Computed values

trigonal C<sub>3</sub>Ge<sub>2</sub>PbSi<sub>4</sub> [#156] | GFN1-xTB (tight binding) | unit-cell volume: 160.5 Å³ | number of atoms in the cell: 10 | volume per atom: 16.05 Å³
tetragonal Ba<sub>3</sub>O<sub>5</sub>Ti [#140] | PBE | volume of the unit cell (36 atoms): 660.4 Å³
monoclinic N<sub>2</sub>TiVZr<sub>6</sub> [#8] | PBEsol | cell volume: 347.4 Å³ | number of formula units Z: 2 | volume per atom: 17.37 Å³
tetragonal HgLiS [#139] | r2SCAN | unit cell volume: 362.5 Å³ | number of atoms in the cell: 12
Si [C2/m] | GFN1-xTB (tight binding) | unit cell volume (16 atoms): 365.7 Å³
monoclinic Au<sub>2</sub>Li<sub>2</sub>O<sub>4</sub>PbSn [#5] | HSE06 | volume of the unit cell: 321.0 Å³ | number of formula units Z: 2
rocksalt InN [#225] | r2SCAN | unit-cell volume (8 atoms): 101.3 Å³ | volume per atom: 12.67 Å³
tetragonal HfNi<sub>2</sub>Si<sub>2</sub> [#139] | optB88-vdW | volume of the conventional unit cell: 136.6 Å³ | number of atoms in the cell: 10